Calculated properties

Task: estimate the DFT (r2SCAN) result for the Sc-Co-Ga compound ScCoGa in P-62m.
Answer: cell volume (Z = 3) 138.8 Å³ and volume per atom 15.42 Å³

Task: estimate the DFT (r2SCAN) result for the Ta-Nb compound Ta10Nb3 in P-1.
Answer: cell volume 235.1 Å³ and number of formula units Z 1

Task: estimate the r²SCAN+rVV10 result for CrTe3 (chromium telluride) in P2_1/c.
Answer: cell volume (32 atoms) 934.1 Å³

Task: estimate the DFT (r2SCAN) result for the Ta-W-Ru-Ir compound TaWRu4Ir2 in C2/m.
Answer: cell volume (16 atoms) 230.2 Å³

Q: What does r²SCAN+rVV10 give for Cu2CdSnTe3Se in Cm?
A: The cell volume is 452.3 Å³, the number of atoms in the cell is 16 and the volume per atom is 28.27 Å³.

Task: estimate the PET-OMat-S (machine-learned potential) result for MoTaCN in P3m1.
Answer: cell volume (Z = 1) 42.10 Å³

Task: estimate the MACE-MPA-0 (machine-learned potential) result for NaLiCdSiO4 in Pmm2.
Answer: cell volume (8 atoms) 89.94 Å³ and volume per atom 11.24 Å³

Task: estimate the DFT (r2SCAN) result for SrHg2O2Cl2 in P2_1/c.
Answer: cell volume 577.6 Å³ and number of atoms in the cell 28

Q: What does WC give for the Ti-Ru compound Ti2Ru in P-3m1?
A: The cell volume (6 atoms) is 88.76 Å³ and the volume per atom is 14.79 Å³.

Q: What does PET-OMat-S (machine-learned potential) give for the La-Ag compound LaAg5 in F-43m?
A: The cell volume (24 atoms) is 502.7 Å³.

Q: What does GFN1-xTB (tight binding) give for TiSnSi8C10 in R3m?
A: The cell volume (hexagonal axes) is 688.4 Å³ and the number of atoms in the cell is 60.

Q: What does DFT-PBEsol give for Ta3MoAs4 (tantalum molybdenum arsenide) in C2?
A: The cell volume is 267.5 Å³, the number of formula units Z is 2 and the volume per atom is 16.72 Å³.

Q: What does PBE+D3(BJ) give for LuAlO3 (lutetium aluminum oxide) in P6_3/mmc?
A: The cell volume is 114.7 Å³ and the number of formula units Z is 2.

Q: What does SevenNet-0+D3(BJ) (machine-learned potential) give for ScAsO3 in R3m?
A: The cell volume (hexagonal axes) is 217.8 Å³ and the number of atoms in the cell is 15.

Q: What does r²SCAN+rVV10 give for ordered NaBr0.5Cl2.5 in C2/m?
A: The cell volume is 427.8 Å³ and the number of atoms in the cell is 16.

Task: estimate the DFT (r2SCAN) result for MgMn4Ge3 (magnesium manganese germanide) in P4/nmm.
Answer: cell volume (48 atoms) 793.9 Å³

Task: estimate the r²SCAN+U result for Na2VO3 (sodium vanadium oxide) in Pnma.
Answer: cell volume (24 atoms) 291.4 Å³

Q: What does DFT (r2SCAN) give for Pb2SeS3 in Fmm2?
A: The cell volume is 593.0 Å³ and the number of formula units Z is 4.

Task: estimate the r²SCAN+U result for AgVO4 in C2/c.
Answer: cell volume (24 atoms) 390.0 Å³ and volume per atom 16.25 Å³

Q: What does DFT (LDA) give for WAg2Cu in I4/mmm?
A: The cell volume is 117.4 Å³ and the number of atoms in the cell is 8.

Task: estimate the DFT (LDA) result for the Ba-Ca-Ni compound BaCaNi in P2_1/m.
Answer: cell volume 186.3 Å³ and number of atoms in the cell 6

Task: estimate the rev-vdW-DF2 result for Si2GeSb3Te9 in Cm.
Answer: cell volume 884.4 Å³, number of formula units Z 2 and volume per atom 29.48 Å³

Task: estimate the SevenNet-0 (machine-learned potential) result for the In-Sn compound InSn in Pmmn.
Answer: cell volume 111.2 Å³ and number of formula units Z 2

Task: estimate the r²SCAN+rVV10 result for LaCo2Ga2 in P4/nmm.
Answer: cell volume 168.1 Å³ and number of atoms in the cell 10

Task: estimate the DFT (r2SCAN) result for RbCoF3 in P4/mmm.
Answer: cell volume (Z = 1) 68.64 Å³

Q: What does AM05 give for the Zr-Ta-Fe compound ZrTa2Fe3 in P4/mmm?
A: The cell volume is 85.76 Å³, the number of formula units Z is 1 and the volume per atom is 14.29 Å³.

Q: What does DFT (r2SCAN) give for NbW2MoSi8 (niobium tungsten molybdenum silicide) in Cmmm?
A: The cell volume is 328.4 Å³ and the number of atoms in the cell is 24.

Q: What does PET-OMat-S (machine-learned potential) give for CuAuInAlTe4 in I-4?
A: The cell volume is 496.4 Å³ and the number of atoms in the cell is 16.

Task: estimate the DFT (r2SCAN) result for SnWO5 (tin tungsten oxide) in I4mm.
Answer: cell volume 260.8 Å³ and number of formula units Z 2

Task: estimate the r²SCAN+rVV10 result for the Ba-Rh-Cu compound Ba2RhCu2 in R-3m.
Answer: cell volume (hexagonal axes) 449.4 Å³ and number of atoms in the cell 15

Q: What does DFT (r2SCAN) give for the Lu-Zn-In compound LuZnIn in P-62m?
A: The cell volume is 189.3 Å³ and the number of formula units Z is 3.

Task: estimate the DFT (r2SCAN) result for the V-Mo-W-Al compound V8MoWAl2 in I4/mmm.
Answer: cell volume 334.3 Å³ and number of formula units Z 2